First-principles data

Calculations on monoclinic KClO3 (P21/m) with vdW-DF-cx yield a total magnetic moment of 0.00 μB/formula unit.

Calculations on AlPSZn (R3m) with HSEsol yield a magnetic moment of 0.00 μB per formula unit.

Calculations on Hf3O32Sr24Zr (Pm-3m) with DFT (r2SCAN) yield a magnetic moment of 0.00 μB/formula unit.

With DFT-PBEsol, we obtain for Na3BaTl2 (P6/mmm) a magnetic moment per formula unit of 0.00 μB.

With r2SCAN+rVV10, we obtain for Ba2Cl6Sr (P-6) a M_tot per f.u. of 0.00 μB.

Calculations on Cu2MgO8P2 (P1) with DFT (r2SCAN) yield a total magnetic moment of 0.00 μB/formula unit.

Calculations on BrCu2I (I-42d) with r2SCAN+rVV10 yield a total spin moment of 0.00 μB/formula unit.

Calculations on FeIr8 (I4/mmm) with DFT-PBEsol yield a total magnetic moment of 1.39 μB per formula unit.

With DFT (r2SCAN), we obtain for NaPdZn (Pmmm) a net moment of 0.00 μB/formula unit.

With DFT (r2SCAN), we obtain for CrGaV (I4mm) a M_tot per f.u. of 0.00 μB.

Calculations on TiMoRu2As2 (R3m) with DFT (r2SCAN) yield a total magnetic moment of 0.00 μB/formula unit.

Calculations on CsTe5TiU (Pmma) with MVS (remark: other calculations of this phase find no net moment) yield a total spin moment per formula unit of 2.67 μB.

With DFT-PBEsol, we obtain for Cu3TiZr2 (P6_3/mmc) a M_tot of 0.00 μB per formula unit.

Calculations on Co4Fe7Ga (P4/mmm) with DFT (r2SCAN) (remark: the magnetic order is undecided) yield a M_tot of 0.00 μB per formula unit.

With DFT-PBE, we obtain for B6HfMo2 (P6/mmm) a magnetic moment of 0.00 μB/formula unit.

With DFT (r2SCAN), we obtain for ScNi2 (Fd-3m) a total spin moment per formula unit of 0.00 μB.